DFT results

DFT-HSE06 run on LiCaAs (space group Pnma) finished: calculated smallest direct band-gap energy Eg,dir = 1.84 eV
DFT-PBE run on ordered Sr0.5Ca0.5H2 (space group Cmc2_1), pressurized to 2 GPa finished: volume per atom = 13.7 A^3/atom
DFT-HSE06 run on Ba2ZnH6 (space group Fm-3m) finished: calculated smallest direct band-gap energy Eg,dir = 2.77 eV
DFT-r2SCAN run on Pt2ZrSn (space group Fm-3m) finished: magnetization M = 0.00 μB per atom
PET-OMAD-S (machine-learned potential) run on CsCl-type MgSc finished: Voigt–Reuss–Hill shear modulus = 23.13 GPa, Young's modulus E in the Hill approximation = 59.61 GPa, elastic stiffness coefficient c11 = 56.01 GPa, elastic stiffness coefficient c12 = 42.52 GPa, elastic stiffness coefficient c44 = 49.28 GPa, Voigt-Reuss-Hill Poisson ratio ν_VRH = 0.289
r2SCAN+rVV10 run on Nowotny–Juza LiCdAs finished: formation enthalpy = -0.57 eV atom⁻¹
HSE06@PBE run on hexagonal LiZnSb, pressurized to 3 GPa finished: calculated minimum direct energy gap = 1.056 eV
DFT-r2SCAN run on EuPd3B (space group Pm-3m) finished: mass density = 9.81 g/cm3, E_coh = 4.65 eV atom⁻¹, electronic DOS g(EF) = 1.06 per eV per atom
PBEsol, harmonic run on Li4BaAl (space group P-3m1), element: Ba finished: lowest Γ-point optical phonon frequency (PBEsol, negative if imaginary) = 24 1/cm, PBEsol wavenumber of the highest mode at q = 0 with no LO-TO correction = 401 1/cm, minimum phonon wavenumber over wave vectors that double the unit cell (DFT-PBEsol, negative when imaginary) = 15 1/cm, most negative phonon frequency (PBEsol, 0 if no imaginary modes) = 0 1/cm, maximum phonon frequency (PBEsol) = 409 1/cm, ⟨ωph⟩ from PBEsol = 220 1/cm
DFT-r2SCAN run on Cu3TaS4 (space group I-42m) finished: Voigt–Reuss–Hill shear modulus = 23.02 GPa, Young's modulus E in the Hill approximation = 63.36 GPa, elastic stiffness coefficient c11 = 108.4 GPa, elastic stiffness coefficient c12 = 73.74 GPa, elastic stiffness coefficient c13 = 73.64 GPa
HSE06+D3 run on NbSeBr (space group R3m) finished: calculated VBM–CBM gap = 1.15 eV
DFT-r2SCAN run on CaRh2Si2 (space group I4/mmm) finished: electrical resistivity of a square nanowire 8 nm wide at 300 K (r2SCAN) = 22.6 μΩ cm
DFT-PBEsol run on rock-salt CaO (space group Fm-3m) finished: calculated minimum direct energy gap = 3.923 eV [measured: smallest direct gap 6.88 eV (NaCl type, single crystal, 2 K, direct gap at X point)]
DFT-r2SCAN run on AgInGeSe4 (space group I-4) finished: calculated VBM–CBM gap = 0.70 eV [measured: AgInGeSe4 (tetragonal): band gap 1.58 eV]
VASP (PBEsol with hybrid band edges) run on (Ge, Te) co-doped GaAs–21% GaP (10^20.2 cm⁻³ Ge, 10^18.8 cm⁻³ Te) annealed at 475 °C after growth at 1000 °C in 10^−1 bar of hydrogen at anion share 0 finished: log₁₀ of the valence-band hole concentration in cm⁻³ = 19.11, log₁₀ solid solubility (cm⁻³) = 20.32, supersaturation of the dopant = -0.0301 eV
DFT-PBEsol run on ordered GaP0.75As0.25 (space group P-4m2) finished: volume per atom = 20.7 A^3/atom